DFT results

Compound & Space group & Functional & Result \\
\hline
CuSrSi & P6_3/mmc & r2SCAN & average atomic basin volume of strontium from Bader analysis 19.7 Å3; average atomic basin volume of copper from Bader analysis 20.8 Å3; average atomic basin volume of silicon from Bader analysis 27.4 Å3 \\
ZnFeMg & Imma & r2SCAN & average atomic basin volume of magnesium from Bader analysis 6.4 Å3; average atomic basin volume of iron from Bader analysis 19.8 Å3; average atomic basin volume of zinc from Bader analysis 19.9 Å3 \\
AlY2SiC & P2_1/m & r2SCAN & average atomic basin volume of yttrium from Bader analysis 15.9 Å3; average atomic basin volume of aluminum from Bader analysis 10.2 Å3; average atomic basin volume of silicon from Bader analysis 35.2 Å3; average atomic basin volume of carbon from Bader analysis 21.0 Å3 \\
BiIn2Mg4 & I-42d & r2SCAN & average atomic basin volume of magnesium from Bader analysis 8.9 Å3; average atomic basin volume of indium from Bader analysis 45.2 Å3; average atomic basin volume of bismuth from Bader analysis 49.5 Å3 \\